Simulation summary

At the strained cells' stresses (r2SCAN) level, orthorhombic ordered AuIn0.5Al0.5Te2 in I222 (temperature: 600, bands: hse06, carriers: holes, doping: 19) shows a longitudinal modulus, as AMSET was given it of 29 GPa.